DFT results

(112)-oriented Ba3OsON4 surface [#140] / PET-MAD (on structures that it relaxed, not DFT) / barrier to splitting gaseous H2O by a learned potential, which relaxed the structures: 0.00 eV